{"compound": "Sr3MgCoO6", "space_group": "C2/c", "method": "r2SCAN+U and HSE06", "highest polar longitudinal optical phonon frequency [cm⁻¹]": 639}
{"compound": "PtCaF6", "space_group": "#12", "method": "r2SCAN meta-GGA", "principal component of the electric field gradient at the calcium site [×10²¹ V/m²]": 0.51, "EFG asymmetry parameter η at the Ca site": 0.30, "unsigned quadrupole coupling constant (QCC) of Ca [MHz]": 0.503, "Ca NQR frequency ν_NQR (highest line) [MHz]": 0.107}
{"compound": "MgGa2SnAs4", "space_group": "I-42m", "method": "r2SCAN + spin-orbit coupling", "remark": "The undoped crystal's own electrons and holes change the coefficient by 10 μV/K or more up to 10¹⁸ per cm³ at 900 K, and the second set's often at heavier doping and lower temperature too. Those values hang on the gap, and on giving electrons and holes the same relaxation time. r2SCAN usually makes a gap too narrow. HSE06 gives these bands a gap of 1.10 eV", "thermopower S (undoped, a direction, 600 K) [uV/K]": -462, "thermopower S (undoped, a direction, 900 K) [uV/K]": -305, "intrinsic c-axis thermopower at 600 K [uV/K]": -462, "intrinsic c-axis thermopower at 900 K [uV/K]": -297}
{"compound": "IrInSr2O6", "space_group": "#12", "method": "r2SCAN meta-GGA", "stiffness coefficient c11 [GPa]": 252, "stiffness coefficient c12 [GPa]": 95.5, "stiffness coefficient c13 [GPa]": 137, "stiffness coefficient c22 [GPa]": 239, "stiffness coefficient c23 [GPa]": 118, "stiffness coefficient c33 [GPa]": 241}
{"compound": "Y4C7", "space_group": "P21/c", "system": "C vacancy, site 2a at 0 0 0, in the growth that favours it most", "method": "r2SCAN with HSE06 band edges", "formation energy E_f of the defect with charge +3 for a Fermi level at the top of the valence band [eV]": -0.64, "formation energy E_f of the defect with charge +2 for a Fermi level at the top of the valence band [eV]": -0.61, "formation energy E_f of the defect with charge +1 for a Fermi level at the top of the valence band [eV]": -0.32, "formation energy E_f of the defect with charge 0 for a Fermi level at the top of the valence band [eV]": -0.01}
{"compound": "P-4m2 AlInP2(100) [zincblende (110)]/P-4m2 Ga2AsP(100) [zincblende (110)]", "method": "r2SCAN+rVV10 with HSE06 band edges", "remark": "not checked against measurements", "VBO (AlInP2 − Ga2AsP) [eV]": -0.46, "CBO (AlInP2 − Ga2AsP) [eV]": -0.03}
{"compound": "Al2GaB6", "space_group": "R-3m", "method": "SG4", "lowest q = 0 optical phonon frequency ν_opt (minus sign if imaginary) [cm⁻¹]": 162.7}
{"compound": "Pt2RuPa", "space_group": "#123", "method": "r2SCAN meta-GGA", "unscreened Drude plasma frequency ħω_p [eV]": 4.65, "smallest eigenvalue of the unscreened plasma frequency tensor [eV]": 4.47, "lowest bulk plasmon energy [eV]": 14.50, "solar absorptance at zero transmittance [%]": 47, "T_lum (film thickness 10 nm) [%]": 22, "width of the hyperbolic frequency range [eV]": 0.00}
{"compound": "InZn2Ba3", "space_group": "#123", "method": "r2SCAN meta-GGA", "number of electrons in occupied 5p states per In atom": 2.7, "band center ε_5p − E_F of occupied In states [eV]": -0.97}
{"compound": "BaSe3", "space_group": "P-421m", "method": "r2SCAN meta-GGA", "incompressibility [GPa]": 33}
{"compound": "Al16Si2B6O37", "space_group": "#12", "method": "r2SCAN meta-GGA", "number of electrons in occupied 3p states per Al atom": 0.7, "Al 3p-band center vs. VBM (occupied states) [eV]": -4.61, "number of electrons in occupied 3p states per Si atom": 0.9, "Si 3p-band center vs. VBM (occupied states) [eV]": -5.75, "number of electrons in occupied 2p states per B atom": 1.0, "B 2p-band center vs. VBM (occupied states) [eV]": -5.41}
{"compound": "PtMg2SrSi", "space_group": "#107", "method": "r2SCAN meta-GGA", "unsigned quadrupole coupling constant (QCC) of Mg [MHz]": 3.75, "Mg NQR frequency ν_NQR (highest line) [MHz]": 1.02, "EFG asymmetry parameter η at the Si site": 0.00}